DFT results

Q: What does r²SCAN give for La8RhAl2 (Immm)?
A: The ωp is 2.47 eV, the r.m.s. Fermi speed is 2.63 ×10⁵ m/s, the ρ0 × λ is 23.4 ×10⁻¹⁶ Ω m², the lowest free-carrier plasma energy is 2.39 eV, the largest principal value of ωp is 2.59 eV and the product of bulk resistivity and mean free path (ρ0λ) along the optimal axis is 21.4 ×10⁻¹⁶ Ω m².

Q: What does r²SCAN give for CaCu2Sb2 (I4/mmm)?
A: The ωp is 4.19 eV, the r.m.s. Fermi speed is 5.80 ×10⁵ m/s, the ρ0 × λ is 17.5 ×10⁻¹⁶ Ω m², the lowest free-carrier plasma energy is 4.02 eV, the largest principal value of ωp is 4.51 eV and the product of bulk resistivity and mean free path (ρ0λ) along the optimal axis is 14.2 ×10⁻¹⁶ Ω m².

Task: estimate the r²SCAN result for Mg2Ag6Ga (P42/mnm).
Answer: ωp 6.24 eV, r.m.s. Fermi speed 10.2 ×10⁵ m/s, ρ0 × λ 13.8 ×10⁻¹⁶ Ω m², lowest free-carrier plasma energy 5.82 eV, largest principal value of ωp 7.01 eV and product of bulk resistivity and mean free path (ρ0λ) along the optimal axis 10.8 ×10⁻¹⁶ Ω m²

Q: What does r2SCAN+rVV10 give for Cs3Eu4Cl12 (Im-3)?
A: The ωp is 0.24 eV, the r.m.s. Fermi speed is 0.24 ×10⁵ m/s, the ρ0 × λ is 217 ×10⁻¹⁶ Ω m² and the spin polarization of the current is 100 %.

Q: What does r²SCAN give for MgRu2Al3 (P4/mmm)?
A: The ωp is 4.36 eV, the r.m.s. Fermi speed is 7.05 ×10⁵ m/s, the ρ0 × λ is 18.6 ×10⁻¹⁶ Ω m², the lowest free-carrier plasma energy is 3.47 eV, the largest principal value of ωp is 4.74 eV and the product of bulk resistivity and mean free path (ρ0λ) along the optimal axis is 15.8 ×10⁻¹⁶ Ω m².

Task: estimate the r²SCAN result for La4Ni3Ag (Pmm2).
Answer: ωp 3.58 eV, r.m.s. Fermi speed 3.80 ×10⁵ m/s, ρ0 × λ 15.6 ×10⁻¹⁶ Ω m², lowest free-carrier plasma energy 3.19 eV, largest principal value of ωp 3.83 eV and product of bulk resistivity and mean free path (ρ0λ) along the optimal axis 13.0 ×10⁻¹⁶ Ω m²

Task: estimate the r²SCAN result for ruthenium monosilicide (Immm).
Answer: ωp 4.19 eV, r.m.s. Fermi speed 4.90 ×10⁵ m/s, ρ0 × λ 14.2 ×10⁻¹⁶ Ω m², lowest free-carrier plasma energy 2.32 eV, largest principal value of ωp 5.32 eV and product of bulk resistivity and mean free path (ρ0λ) along the optimal axis 8.81 ×10⁻¹⁶ Ω m²

Q: What does r²SCAN give for Hf4SnSi (P4/mcc)?
A: The ωp is 3.22 eV, the r.m.s. Fermi speed is 4.72 ×10⁵ m/s, the ρ0 × λ is 24.1 ×10⁻¹⁶ Ω m², the lowest free-carrier plasma energy is 2.59 eV, the largest principal value of ωp is 4.22 eV and the product of bulk resistivity and mean free path (ρ0λ) along the optimal axis is 15.1 ×10⁻¹⁶ Ω m².

Q: What does r2SCAN+U+rVV10 give for KCaCu2Cl6 (P-1)?
A: The ωp is 0.48 eV, the r.m.s. Fermi speed is 0.55 ×10⁵ m/s, the ρ0 × λ is 126 ×10⁻¹⁶ Ω m², the lowest free-carrier plasma energy is 0.20 eV, the largest principal value of ωp is 0.63 eV and the product of bulk resistivity and mean free path (ρ0λ) along the optimal axis is 76.1 ×10⁻¹⁶ Ω m².

Q: What does r²SCAN give for TiRuPtGa (I-4m2)?
A: The ωp is 4.82 eV, the r.m.s. Fermi speed is 7.08 ×10⁵ m/s, the ρ0 × λ is 15.1 ×10⁻¹⁶ Ω m², the lowest free-carrier plasma energy is 1.80 eV, the largest principal value of ωp is 7.95 eV and the product of bulk resistivity and mean free path (ρ0λ) along the optimal axis is 5.60 ×10⁻¹⁶ Ω m².

Q: What does r²SCAN give for Ti8CoNi3 (P4/mmm)?
A: The ωp is 3.85 eV, the r.m.s. Fermi speed is 3.46 ×10⁵ m/s, the ρ0 × λ is 12.0 ×10⁻¹⁶ Ω m², the lowest free-carrier plasma energy is 1.91 eV, the largest principal value of ωp is 4.51 eV and the product of bulk resistivity and mean free path (ρ0λ) along the optimal axis is 8.80 ×10⁻¹⁶ Ω m².

Task: estimate the r²SCAN result for Y2NbRu3 (Cmmm).
Answer: ωp 4.57 eV, r.m.s. Fermi speed 7.20 ×10⁵ m/s, ρ0 × λ 17.5 ×10⁻¹⁶ Ω m², lowest free-carrier plasma energy 4.39 eV, largest principal value of ωp 4.81 eV and product of bulk resistivity and mean free path (ρ0λ) along the optimal axis 15.9 ×10⁻¹⁶ Ω m²

Task: estimate the r²SCAN result for MgAg3Sn (Cmcm).
Answer: ωp 6.08 eV, r.m.s. Fermi speed 10.0 ×10⁵ m/s, ρ0 × λ 14.2 ×10⁻¹⁶ Ω m², lowest free-carrier plasma energy 5.70 eV, largest principal value of ωp 6.27 eV and product of bulk resistivity and mean free path (ρ0λ) along the optimal axis 13.3 ×10⁻¹⁶ Ω m²

Q: What does r²SCAN give for Y3Au7Ga4 (C2/m)?
A: The ωp is 3.61 eV, the r.m.s. Fermi speed is 4.83 ×10⁵ m/s, the ρ0 × λ is 19.5 ×10⁻¹⁶ Ω m², the lowest free-carrier plasma energy is 2.80 eV, the largest principal value of ωp is 4.55 eV and the product of bulk resistivity and mean free path (ρ0λ) along the optimal axis is 12.3 ×10⁻¹⁶ Ω m².

Task: estimate the r2SCAN+rVV10 result for Y4SiPTe2 (P2/m).
Answer: ωp 3.41 eV, r.m.s. Fermi speed 6.44 ×10⁵ m/s, ρ0 × λ 28.2 ×10⁻¹⁶ Ω m², lowest free-carrier plasma energy 2.83 eV, largest principal value of ωp 3.70 eV and product of bulk resistivity and mean free path (ρ0λ) along the optimal axis 24.6 ×10⁻¹⁶ Ω m²

Task: estimate the r2SCAN+U result for Ag2NiF5 (Pbam).
Answer: ωp 0.83 eV, r.m.s. Fermi speed 1.46 ×10⁵ m/s, ρ0 × λ 113 ×10⁻¹⁶ Ω m², lowest free-carrier plasma energy 0.41 eV, largest principal value of ωp 1.10 eV and product of bulk resistivity and mean free path (ρ0λ) along the optimal axis 67.2 ×10⁻¹⁶ Ω m²